Simulation summary

Within r²SCAN+rVV10, C18H18N4O6 (P1) is found to have an electron effective mass at 4° from the a axis of 3.3 m₀ and a conduction-band effective mass at 4° to the b direction of 11 m₀.
Within r²SCAN+U, CaZnVF6 (P-31c) is found to have an effective mass of conduction electrons within the a–b plane of 0.57 m₀ and an electron effective mass along the c axis of 0.61 m₀.